When orthorhombic LiVN$_2$ (Pna2$_1$) is calculated with HSE06 hybrid DFT, the calculated least direct gap is 2.69 eV and the calculated band gap with spin-orbit coupling is 2.28 eV.
When LiAgPbCl6 (P-31c) is calculated with r²SCAN+rVV10, the calculated least direct gap is 0.57 eV and the calculated band gap with spin-orbit coupling is 0.57 eV.
We ran HSE06 hybrid DFT on triclinic C$_4$H$_{20}$B$_6$N$_2$O$_{14}$ (P$\bar{1}$) and found that its calculated least direct gap is 7.51 eV and its calculated band gap with spin-orbit coupling is 7.39 eV.
We ran r2SCAN meta-GGA on tetragonal BaY$_2$PdO$_5$ (P4/mbm) and found that its calculated least direct gap is 2.64 eV.
We ran HSE06 hybrid DFT on rhombohedral Mn$_2$Ti$_3$W(PO$_4$)$_6$ (R3) and found that its calculated least direct gap is 1.08 eV.
We ran r²SCAN+rVV10 on monoclinic NaAg$_2$TcF$_8$ (P2/m) and found that its calculated least direct gap is 0.23 eV.
We ran HSE06 hybrid DFT on cubic Ba$_2$CeRhO$_6$ (Fm$\bar{3}$m) and found that its calculated least direct gap is 1.64 eV.
When rhombohedral MgMnF$_6$ (R$\bar{3}$) is calculated with HSE06 hybrid DFT, the calculated least direct gap is 5.19 eV.
We ran HSE06 hybrid DFT on RbNaRhCl6 (P312) and found that its calculated least direct gap is 1.54 eV.
When brannerite-type magnesium metavanadate is calculated with GW (G0W0@r²SCAN), the calculated least direct gap is 4.55 eV, the quasiparticle weight at valence top is 0.72 and the quasiparticle weight at conduction bottom is 0.73.
When monoclinic PbTi$_3$O$_7$ (P2$_1$/m) is calculated with GW (G0W0@r²SCAN), the calculated least direct gap is 4.08 eV, the quasiparticle weight at valence top is 0.75, the quasiparticle weight at conduction bottom is 0.73, the calculated band gap with spin-orbit coupling is 3.71 eV and the calculated least direct gap with spin-orbit coupling is 4.08 eV.
We ran HSE06 hybrid DFT on triclinic CaHg$_2$Cl$_6$ (P$\bar{1}$) and found that its calculated least direct gap is 3.99 eV, its calculated band gap with spin-orbit coupling is 3.97 eV and its calculated least direct gap with spin-orbit coupling is 3.97 eV.